First-principles data

TbFeSi (space group P4/nmm); r2SCAN meta-GGA; maximum atomic-sphere spin moment excluding 4f moments: 2.36 Bohr magnetons